Computed values

perovskite GaO₃Y in Pnma, oxygen interstitial / r²SCAN with HSE06 band edges / zero phonon line (hole capture at charge -2) 3.28 eV / relaxation energy (hole capture at charge -2) 1.61 eV / emission peak if radiative (hole capture at charge -2) 1.66 eV / emission width at 300 K (hole capture at charge -2) 0.73 eV
Ga₅La₃O₁₄Sn in P321 / r²SCAN / magnetic moment 0.00 μB per atom
MgAgSb in Pnma / r²SCAN / nearest neighbours (Ag–Sb) 2.80 Å / nearest neighbours (Mg–Sb) 2.84 Å
BaF₈Sc₂ in C2/m / r²SCAN / bulk modulus 110 GPa
La2Co2Ni15 in R-3m / r²SCAN / states at the Fermi level per eV per atom of its element (La 5d) 0.29 / states at the Fermi level per eV per atom of its element (La 4f) 0.048 / states at the Fermi level per eV per atom of its element (Co 3d) 1.21 / states at the Fermi level per eV per atom of its element (Ni 3d) 0.84
MgNiP2O7 in P21/c / r²SCAN+U / bulk modulus 127 GPa
Bi₄O₅S in P2/c / r²SCAN+rVV10 / density 9.12 g/cm³ / energy above competing phases 31 meV/atom / cohesive energy 3.95 eV/atom
AlN/Al0.375Ga0.625N on GaN(0001) / HSE06+SOC / electron barrier from the first layer into the second -0.944 eV / calculated first layer's gap 5.080 eV / calculated second layer's gap 3.881 eV
cubic Cu(111)/monoclinic SrGeO₃(101̄) stack / r²SCAN+rVV10 / shortest distance across 2.09 Å / interface dipole 1.06 eV
O₃SeY₃ in R3̄, at a temperature of 600 K / r²SCAN / cubic forces at classical thermal displacements percent of harmonic 21 / four phonon percent of heat carrying phonons scattering 5 / tunnelling percent of conductivity 8
AlMnNb in Imma / r²SCAN / field gradient Vzz (Nb) -0.70 ×10²¹ V/m² / field gradient's asymmetry (Nb) 0.19 / quadrupole coupling size (Nb) 5.38 MHz / highest NQR line (Nb) 0.894 MHz / field gradient Vzz (Mn) 1.54 ×10²¹ V/m² / field gradient's asymmetry (Mn) 0.24
Pt₄Rh₉Ti₁₁ in Cmmm / r²SCAN / resistivity times mean free path along worst axis 49.0 ×10⁻¹⁶ Ω m² / spin polarisation of current -5 %